{"compound": "SnSi7", "space_group": "I-42m", "method": "MS2", "unit cell volume [Å³]": 344.5, "number of formula units Z": 2}
{"compound": "Rb₆Na₂Au₄BiSb₃", "space_group": "Cm, no. 8", "method": "PET-OMat-S+D3(BJ) (machine-learned potential)", "volume of the unit cell [Å³]": 1085, "number of formula units Z": 2, "volume per atom [Å³]": 33.89}
{"compound": "GeSi₂O₆", "space_group": "C2, no. 5", "method": "rigid-ion Morse (force field)", "volume of the conventional unit cell [Å³]": 247.4, "number of atoms in the cell": 18}
{"compound": "K2SbOF5", "space_group": "Cm", "method": "r2SCAN+rVV10", "conventional cell volume (18 atoms) [Å³]": 267.5}